Crystal & Symmetry & Functional & Result \\
\hline
Rh2KTe2 & No. 139 & r²SCAN & largest atomic moment 0.38 μB; magnetisation 0.08 T; size of the spin polarisation at Fermi level 22 %; lead of parallel spins over the best other order 0.0 meV per magnetic atom \\
Pt2K3RbC4 & No. 164 & HSE06 & calculated least direct gap 1.70 eV \\
Cu5LuS4 & No. 13 & PBE & net moment 0.0 μB per atom \\
Al2Na2K4H11 & No. 99 & evGW0 from r²SCAN & least direct gap by evGW0 3.27 eV \\